DFT results

[GGA-PBEsol] Sn5GeSe12 (C2, monoclinic): cell volume (Z = 2) = 1189 Å³
[r2SCAN meta-GGA] Ag3Ga (Pm-3m, cubic): cell volume = 67.75 Å³, number of formula units Z = 1
[GGA-PBEsol] SnO2 (P3121): cell volume (9 atoms) = 148.0 Å³, volume per atom = 16.45 Å³
[GGA-PBEsol] orthorhombic BaPbO3: cell volume = 313.6 Å³, number of atoms in the cell = 20
[r2SCAN meta-GGA] CrGe2 (I4/mmm, tetragonal): cell volume = 92.22 Å³, number of atoms in the cell = 6, volume per atom = 15.37 Å³
[r2SCAN meta-GGA] HfAlC (P3): cell volume = 992.2 Å³, number of atoms in the cell = 72
[GGA-PBEsol] AgInSe2 (R3m, rhombohedral): cell volume (hexagonal axes, 12 atoms) = 329.4 Å³, volume per atom = 27.45 Å³
[r2SCAN meta-GGA] Pd5Bi (C2/m, monoclinic): cell volume (Z = 2) = 196.7 Å³
[HSE06 hybrid DFT] CuAu-ordered CuInS2 (P-4m2, tetragonal): cell volume = 86.12 Å³, number of formula units Z = 1, volume per atom = 21.53 Å³
[GGA-PBE] FeCoPtNi (Pmmm, orthorhombic): cell volume (Z = 1) = 49.80 Å³
[MS-B86bl] NbZn2Sn (P4/mmm, tetragonal): cell volume (Z = 1) = 67.93 Å³
[r2SCAN+rVV10] KBa2O (Cmme): cell volume = 874.2 Å³, number of atoms in the cell = 16, volume per atom = 54.64 Å³